First-principles data

Ta5C3P2 (R-3m) | HSE06 | DOS within ~0.2 eV of EF 0.209 states/eV per atom